crystal & space group & functional & cell volume V [Å³] & number of formula units Z \\
\hline
hexagonal MoTl$_{2}$Se$_{4}$ & P$\bar{6}$2m & DFT (r2SCAN) & 200.7 & 1 \\